Calculated properties

Cm(CO$_3$)$_2$ (space group Cc, #9) by r2SCAN -> calculated minimum direct band gap 0.10 eV